Computed values

formula; symmetry; case; expt.; method; remark; result
orthorhombic LiAc₄AuO₈; Cmmm, no. 65; -; -; r²SCAN; -; "energy above hull 0.0 meV/atom; cohesive energy 5.91 eV/atom; density 9.06 g/cm³; formation energy with spin-orbit coupling -2.930 eV/atom"
monoclinic TiIr₂; C2/m, no. 12; -; -; r²SCAN; -; bulk modulus 288 GPa
InS; P63/mmc; -; -; r2SCAN+D3(BJ); -; hole mass (harmonic mean over directions) 0.352 m_e
hexagonal PbBe₄HfO₇; P6₃mc, no. 186; neutral oxygen monovacancy (V_O), O-rich; -; r²SCAN; -; defect formation energy 6.74 eV
hexagonal V₄NiAuC₂; P-6m2, no. 187; -; -; r²SCAN; -; "Curie temperature 30 K; mean field temperature 37 K; Curie Weiss temperature 37 K; magnon bandwidth 121 meV"
monoclinic Ag₇Zn₂Al₃; P2/m, no. 10; -; -; r²SCAN; -; "permittivity at 633 nm (ε1) -19; permittivity at 633 nm (ε2) 17"
C8H20Cl2CoN4O4; P-1; -; -; r2SCAN+rVV10; -; Curie Weiss temperature -0.42 K
triclinic C₇H₉ClN₄O; P-1, no. 2; -; -; r2SCAN+rVV10; -; "electron density of states mass 7.7 m_e; effective density of conduction states at 300 K 5.4e+20 per cm³; distance to the next conduction band 0.01 eV; hole mass 13 m_e; hole density of states mass 10 m_e; effective density of valence states at 300 K 8.1e+20 per cm³"
hexagonal CdS; P6₃mc, no. 186; -; CdS (cubic, F-43m): band gap 2.5 eV (298 K); r²SCAN; -; r2SCAN gap without the coupling 1.60 eV
orthorhombic LaCuGa₄; Cmcm, no. 63; -; -; r²SCAN; -; "nearest neighbours (Cu–Ga) 2.40 Å; nearest neighbours (Ga–Ga) 2.61 Å; nearest neighbours (La–Ga) 3.02 Å"
hexagonal YCu₃Au₂; P6/mmm, no. 191; -; -; r²SCAN; metallic, and in good metals electrons carry most of the heat; "bulk over shear modulus 2.79; longitudinal sound speed 4.15 km/s; transverse sound speed 2.05 km/s; mean sound speed 2.30 km/s; Debye temperature 267 K; minimum lattice thermal conductivity 0.70 W/(m K)"
tetragonal Sc₂Mg₂AuCd₃; P-4m2, no. 115; -; -; r²SCAN; -; "states at the Fermi level per eV per atom of its element (Sc 3d) 0.74; states at the Fermi level per eV per atom of its element (Au 5d) 0.058; states at the Fermi level per eV per atom of its element (Cd 4d) 0.008"
orthorhombic Pt₂Ni₂Cu₃Ru; Fmmm, no. 69; -; -; PET-OMat-S (machine-learned potential); -; bulk modulus 187 GPa
antifluorite Rb₂O; -; -; -; r²SCAN; -; net moment 0.00 μB/atom
monoclinic Ba₂VS₄; P2₁/m, no. 11; -; -; r2SCAN+rVV10; -; "hole mass (at 17° from [10−1]) 6.0 m_e; hole mass (along b) 7.3 m_e; hole mass (along [101]) 13 m_e"
interface of SiGe (90.625% Ge) with SiSn (6.25% Sn) on Si(110); -; -; -; HSE06+SOC; -; "electron barrier from the first layer into the second -0.192 eV; hole barrier from the first layer into the second 0.707 eV; calculated first layer's gap 0.263 eV; calculated second layer's gap 0.778 eV"
tetragonal RbCaAs; P4/nmm, no. 129; at T = 600 K; -; r2SCAN+rVV10; -; "median free path (heat carriers) 2.1 nm; median speed (heat carriers) 1.8 km/s; median lifetime (heat carriers) 1.4 ps"
K2Mg3SiP4; C2; Sb substituting for Mg (site 1 of 3), 1 in 9; -; PBEsol; -; substitution energy 3.12 eV
gamma-Mg₂GeO₄; -; -; -; Boltzmann equation in r2SCAN; -; "share of the lattice thermal conductivity that is tunnelling between modes at 300 K by the Boltzmann equation in r2SCAN 2.00 %; ratio of the best direction's lattice thermal conductivity to the worst's at 300 K by the Boltzmann equation in r2SCAN 1.00; lattice thermal conductivity in its worst direction at 300 K by the Boltzmann equation in r2SCAN 34.30 W/(m K); mean width of the phonons, as a share of their frequency, at 300 K by the Boltzmann equation in r2SCAN 0.80 %; mean lattice thermal conductivity at 300 K by the Boltzmann equation in r2SCAN 34.30 W/(m K); mean lattice thermal conductivity in r2SCAN at 300 K in grains of 20 nm 9.2 W/(m K)"
P63/mmc Cr2AlC(0001) on P63/mmc Ti2AlC(0001); -; -; -; r2SCAN+rVV10; -; "work of separation 5.09 J/m²; shortest distance across 2.40 Å; contact potential -0.07 eV"
FeSi-type PtGa; -; -; -; r2SCAN+SOC; The undoped crystal's own electrons and holes change the coefficient by 10 μV/K or more up to 10²¹ per cm³ at 300 K, up to 10²¹ at 600 K and up to 10²¹ at 900 K, and the second set's often at heavier doping and lower temperature too. Those values hang on the overlap, and on giving electrons and holes the same relaxation time. HSE06 gives these bands no gap; "undoped Seebeck coefficient with scattering by density of states (300 K) -5 μV/K; undoped Seebeck coefficient with scattering by density of states (600 K) -18 μV/K; undoped Seebeck coefficient with scattering by density of states (900 K) -31 μV/K"
orthorhombic NbPt; Pmma, no. 51; +1.8% [010]/[001] shear strain; -; r²SCAN; -; lowest optical phonon at the zone centre (negative if imaginary) 83.93 cm⁻¹
orthorhombic CaYAlGe₂; Pnma, no. 62; -; -; r²SCAN; -; "phonon-limited resistivity at 300 K along the best direction in r2SCAN 29.44 μΩ cm; ratio of the highest to the lowest resistivity by direction in r2SCAN 1.17; phonon-limited resistivity at 77 K by Ziman's formula in r2SCAN 4.39 μΩ cm; rise of the phonon-limited resistivity with temperature at 300 K in r2SCAN 0.367 % per K; Drude lifetime of the electrons at 300 K in r2SCAN 21.5 fs; plasma energy in r2SCAN 2.70 eV"
low carnegieite (NaAlSiO₄); -; -; -; HSE06; -; "calculated least direct gap 6.52 eV; calculated band gap with spin-orbit coupling 6.52 eV"